First-principles data

1. Ge$_{2}$C$_{3}$ [R3m]: GFN1-xTB (tight binding) cell volume V (hexagonal axes, Z = 6) 342.2 Å³
2. Ti$_{3}$W$_{3}$Zn$_{4}$ intermetallic [Amm2]: PET-OMAD-S (machine-learned potential) unit-cell volume (Z = 2) 295.1 Å³
3. NbNi3 [Pmmn]: SevenNet-l3i5 (machine-learned potential) unit cell volume 99.37 Å³, number of formula units Z 2, volume per atom 12.42 Å³
4. orthorhombic nickel germanide [Pnma]: r²SCAN conventional cell volume 106.3 Å³, number of atoms in the cell 8
5. PbLaPSe [R3m]: GGA-PBEsol volume of the unit cell (hexagonal axes) 334.4 Å³, number of atoms in the cell 12
6. Ti$_{2}$Ta$_{2}$AgCu$_{5}$ intermetallic [P4mm]: GGA-PBEsol unit cell volume 143.1 Å³, number of atoms in the cell 10
7. Na3TeF [Pm-3m]: r²SCAN cell volume V 101.7 Å³, number of atoms in the cell 5
8. GaGdO$_{3}$ (gallium gadolinium oxide) [Cmcm]: SevenNet-0 (machine-learned potential) unit cell volume 228.7 Å³, number of formula units Z 4